DFT results

HfSSe, neutral Hf vacancy (next to 2 S and 4 Se) in a sheet, 36-atom cell
functional: DFT-r2SCAN
distance between the outermost atomic planes: 3.873 Å
average outward displacement of the defect's nearest neighbors: -0.266 Å
maximum atomic displacement in the host lattice: 0.753 Å